| Formula | Symmetry | Theory | Orientationally averaged clamped-ion permittivity |
|---|---|---|---|
| Nb2NiRuSn2 | I-42d | r2SCAN | 24.43 |
| Ag2CuAsS4 | I-4 | r2SCAN | 9.96 |
| Ca3Cu2Zn2P4 | P-3m1 | r2SCAN | 10.60 |